compound & space group & case & theory & remark & result \\
\hline
9R-barium metasilicate & - & Baᵢ & r²SCAN with HSE06 band edges & further charges may be stable & zero phonon line (hole capture at charge 0) 3.18 eV; relaxation energy (hole capture at charge 0) 1.44 eV; mean phonon energy (hole capture at charge 0) 67 meV; emission peak if radiative (hole capture at charge 0) 1.74 eV; emission width at 300 K (hole capture at charge 0) 0.79 eV \\
Na2Se3 & Pnma & N on Se's site, site 4c at 0.38 0.25 0.2 & r²SCAN with HSE06 band edges & further charges may be stable & zero phonon line (hole capture at charge -1) 1.02 eV \\